Calculated properties

defect chalcopyrite mercury thiogallate
functional: vdW-DF-cx
unit-cell volume: 311.4 Å³
number of formula units Z: 2

KSbSe2 (P-1)
functional: r²SCAN+D4
unit-cell volume (Z = 4): 490.9 Å³

trigonal SrSi₄O₉ (P321)
functional: DFT-r2SCAN
unit-cell volume: 472.9 Å³
number of formula units Z: 3

orthorhombic HoCuO₃ (Pbcm)
functional: DFT-r2SCAN
unit-cell volume (Z = 4): 237.0 Å³

ZrRuNiZn (F-43m)
functional: DFT-HSE06
unit-cell volume: 234.1 Å³
number of atoms in the cell: 16

MoSi2-type Ti2Zn (I4/mmm)
functional: HISS
unit-cell volume: 95.93 Å³
number of atoms in the cell: 6

triclinic CaScMg₄Cu₄ (P1̄)
functional: PET-OMat-S (machine-learned potential)
unit-cell volume: 200.5 Å³
number of atoms in the cell: 10

monoclinic TiVO₄ (C2/m)
functional: CHGNet 0.3.0 (machine-learned potential)
unit-cell volume: 291.8 Å³
number of formula units Z: 4

trigonal Ge₃Si (P3m1)
functional: r²SCAN+rVV10
unit-cell volume: 87.36 Å³
number of formula units Z: 1

orthorhombic LiHTe (Ama2)
functional: PBE0
unit-cell volume: 280.7 Å³
number of atoms in the cell: 12

orthorhombic Sr₂CdSb₂ (Cmc2₁)
functional: DFT-HSE06
unit-cell volume (Z = 4): 682.0 Å³

tetragonal Ac₃O₄Br (P4/mmm)
functional: MACE-MPA-0 (machine-learned potential)
unit-cell volume (Z = 1): 179.2 Å³

A15 Zr₃Au
functional: DFT-r2SCAN
unit-cell volume (Z = 2): 167.3 Å³

tetragonal Sc₄FeAl₃ (P4/mmm)
functional: DFT-r2SCAN
unit-cell volume: 148.4 Å³
number of formula units Z: 1
volume per atom: 18.55 Å³

Be2B2O5 (P21)
functional: DFT-r2SCAN
unit-cell volume: 127.6 Å³
number of formula units Z: 2

MgLa3 (Pm-3m)
functional: DFT-PBE
unit-cell volume (Z = 1): 140.2 Å³